tantalum disilicide(1 0 1) [I4/mmm] | r²SCAN | H2 adsorption energy ΔE_ads in the molecular state from r2SCAN -0.46 eV